K6Na3AlSb4 [P63/mmc] by r2SCAN+rVV10 → calculated lowest direct energy gap with spin–orbit effects 1.16 eV
Tb2Al3Si2 [C2/m] by DFT (r2SCAN) → Tb 5d orbital occupancy per atom 2.5, centre of gravity of the occupied Tb 5d states with respect to the Fermi energy -2.45 eV, Al 3p orbital occupancy per atom 2.0, centre of gravity of the occupied Al 3p states with respect to the Fermi energy -3.60 eV, Si 3p orbital occupancy per atom 2.9, centre of gravity of the occupied Si 3p states with respect to the Fermi energy -3.51 eV
CdZn3SeTe3 [Amm2], (010) in-plane biaxial strain of -0.5% by PET-OMAD-S (machine-learned potential) → ΔE vs. the undeformed cell 0.412 meV atom⁻¹, average in-plane normal stress (+ tensile, − compressive) -0.455 GPa
ZnGeSe2 [P3m1] by revM06 → calculated band gap E_g 3.06 eV